DFT results

r²SCAN gives monoclinic S6Sc2SrTi (Cm) (non-spin-polarized) an enthalpy of formation of -1.98 eV per atom.